DFT results

- GeMoTe3 (R-3, no. 148): rVV10 (remark: without LO-TO splitting) highest optical phonon frequency at Γ 261 cm-1
- Tl3AsSe3 (R3m): r²SCAN+rVV10 average vibrational frequency of the thallium atoms 43 cm-1, average vibrational frequency of the arsenic atoms 167 cm-1, average vibrational frequency of the selenium atoms 111 cm-1
- RbCrMo2O8 (P-3m1, no. 164): r²SCAN+SOC m_orb(Cr) for M ∥ a -0.032 μ_B
- NaEuGeO4 (Pnma, no. 62): r2SCAN meta-GGA size of the Ge NMR quadrupolar coupling C_Q 24.2 MHz, highest zero-field quadrupole resonance frequency of the Ge nuclei 3.71 MHz
- Sr2BiSbO6 (R-3): HSE06+BSE R(589 nm) 16.16 %, index of refraction at 589 nm 2.344
- Rb3CoH6 (Fm-3m, no. 225): HSEsol mean atomic volume 14.8 Å^3/atom
- BaCo6As4 (I4/mmm, no. 139): r2SCAN meta-GGA number of electrons in occupied 5p states per Ba atom 6.0, Ba 5p-band center vs. E_F (occupied states) -14.01 eV, number of electrons in occupied 3d states per Co atom 8.0, Co 3d-band center vs. E_F (occupied states) -1.69 eV, number of electrons in occupied 4s states per As atom 1.6, As 4s-band center vs. E_F (occupied states) -12.14 eV
- Mg4RhPtSi2 (P-6m2): PBEsol+SOC plasma energy ħω_p 4.8 eV, rms Fermi velocity √⟨v_F²⟩ 0.91 ×10⁶ m/s, sum of the spin-up and spin-down DOS at the Fermi energy 0.17 per eV per atom, λ_ep 0.17, transport EPC parameter 0.17, phonon energy at 50% of the integrated transport EPC strength λ_tr 20 meV
- Si2MoWO10 (P-1): DFT (PBEsol) mean atomic volume 12.8 Å^3/atom
- YCr0.5V0.5O3 (Pnma, no. 62), random alloy: r²SCAN+U formation energy from the elements -3.25 eV atom⁻¹
- Al2LaInSi (I4mm, no. 107): PET-OMat-S (machine-learned potential) (remark: doubtful: it relaxed to a cell whose proportions differ from the given one's by over 8%) lowest zone-center optical phonon frequency (negative if imaginary) 97.58 cm-1
- bismuth indate (BiInO3) (Pnma, no. 62): r²SCAN shifted to the HSE06 gap+SOC direct optical absorption onset E_onset at 1 μm⁻¹ 3.52 eV, calculated E_onset − E_g 0.12 eV, direct optical absorption onset E_onset at 10 μm⁻¹ 3.76 eV, α_direct at λ = 589 nm 0.00 per μm, ideal solar cell efficiency for a 0.5 μm thick absorber with direct absorption only 1.1 %
- Sr2MgAg3As4 (P-4m2, no. 115): r2SCAN meta-GGA strontium 4d density of states at the Fermi energy per eV per strontium atom 0.074, silver 4d density of states at the Fermi energy per eV per silver atom 0.048, arsenic 4s density of states at the Fermi energy per eV per arsenic atom 0.018, arsenic 4p density of states at the Fermi energy per eV per arsenic atom 0.22
- strontium selenogallate (SrGa2Se4) (Cccm, no. 66): r²SCAN+rVV10 V_zz at the Sr nucleus 2.49 ×10²¹ V/m², quadrupole asymmetry parameter for strontium 0.51, size of the Sr NMR quadrupolar coupling C_Q 18.4 MHz, highest zero-field quadrupole resonance frequency of the Sr nuclei 3.00 MHz, V_zz at the Ga nucleus -2.07 ×10²¹ V/m², quadrupole asymmetry parameter for gallium 0.45
- K2NaGaP2 (Ibam): r²SCAN+rVV10 shortest Ga–P distance 2.45 Å, shortest Na–P distance 2.85 Å, shortest K–P distance 3.23 Å
- K2LaBr5 (Pnma, no. 62): r²SCAN+rVV10 mean atomic volume 31.9 Å^3/atom
- Zr3CrAl3Ge2 (P-62m, no. 189): r2SCAN meta-GGA bulk resistivity times mean free path along the axis where the product is largest 31.1 ×10⁻¹⁶ Ω m²
- PdAl5 (I4/mcm, no. 140): r2SCAN meta-GGA DOS at E_F 0.20 per eV per atom
- La3Ag4Zn2 (C2/m, no. 12): r2SCAN meta-GGA elastic stiffness C44 19.0 GPa, elastic stiffness C55 16.8 GPa, elastic stiffness C66 20.0 GPa, elastic stiffness C15 -12.9 GPa, elastic stiffness C25 -10.8 GPa, elastic stiffness C35 -12.9 GPa
- BaPtBiAs (Cmcm, no. 63): r²SCAN+rVV10 volume-normalized absorption cross section of a small nanosphere in water (400–700 nm) 22 μm²/μm³, volume-normalized absorption cross section of a small nanosphere in water (700–1350 nm) 7.7 μm²/μm³
- CsCl-type RhIn (Pm-3m), -0.8% biaxial strain in the (110) plane: DFT-LDA (remark: without LO-TO splitting) highest optical phonon frequency at Γ 197 cm-1
- Li4BaAg2 (P42/mnm): r2SCAN meta-GGA bulk resistivity times mean free path along the axis where the product is largest 18.1 ×10⁻¹⁶ Ω m²
- Ce4MgTi3O12 (P-1, no. 2): r²SCAN+U number of electrons in occupied 5d states per Ce atom 1.2, centre of gravity of the occupied Ce 5d states with respect to the top of the valence band -5.42 eV, number of electrons in occupied 4f states per Ce atom 1.2, centre of gravity of the occupied Ce 4f states with respect to the top of the valence band -0.79 eV, number of electrons in occupied 3d states per Ti atom 2.0, centre of gravity of the occupied Ti 3d states with respect to the top of the valence band -4.48 eV
- Sc4AsTe4 (C2/m, no. 12), (31-2) surface plane, Sc-terminated, with Sc2AsTe4 beneath: r²SCAN+rVV10 Δz of surface Sc (positive away from the slab center) -0.28 Å